First-principles data

[r2SCAN+rVV10] Ca2AsI [R-3m]: unit cell volume (hexagonal axes) = 365.0 Å³, number of formula units Z = 3, volume per atom = 30.42 Å³
[PET-OMAD-S (machine-learned potential)] Cs2Tl2Te2Se [P-1, No. 2]: unit cell volume = 297.6 Å³, number of atoms in the cell = 7, volume per atom = 42.51 Å³
[hybrid DFT (HSE06)] MgAlGaSnAs4 [I-4]: unit cell volume (Z = 2) = 402.7 Å³
[DFT-LDA] Zn3WN4 [Pmn2_1, No. 31]: unit cell volume (Z = 2) = 186.9 Å³
[DFT (PBEsol)] CaAg2SiSe4 [I222]: unit cell volume = 373.7 Å³, number of atoms in the cell = 16
[DFT (r2SCAN)] Ta2VPd9 [P4/mmm]: unit cell volume = 182.4 Å³, number of formula units Z = 1
[DFT (r2SCAN)] LiPdF5 [C2/c, No. 15]: unit cell volume (28 atoms) = 336.0 Å³
[PBE+D3] CsTa3O6(SeO3)2 [P-3m1, No. 164]: unit cell volume = 286.6 Å³, number of atoms in the cell = 18
[DFT (r2SCAN)] ScAl3C2O2 [P3m1, No. 156]: unit cell volume (Z = 1) = 92.24 Å³
[GFN1-xTB (tight binding)] Ga3Al5PAs7 [R3m, No. 160]: unit cell volume (hexagonal axes, 48 atoms) = 1075 Å³
[DFT (r2SCAN)] GeSi2O6 [P3_2, No. 145]: unit cell volume = 349.1 Å³, number of formula units Z = 3, volume per atom = 12.93 Å³
[DFT (r2SCAN)] Na2Sn(BO3)2 [R-3, No. 148]: unit cell volume (hexagonal axes) = 354.8 Å³, number of formula units Z = 3, volume per atom = 10.75 Å³
[hybrid DFT (HSE06)] Co3NiAg2Sb8 [Cm, No. 8]: unit cell volume = 563.1 Å³, number of formula units Z = 2
[r2SCAN+rVV10] Sc4Sb3Te [Cmmm, No. 65]: unit cell volume = 402.1 Å³, number of atoms in the cell = 16
[revTPSS] Fe6CoSi [P4/mmm, No. 123]: unit cell volume = 86.72 Å³, number of atoms in the cell = 8
[optB88-vdW] TiCuZnAl [Pmmm, No. 47]: unit cell volume = 58.27 Å³, number of formula units Z = 1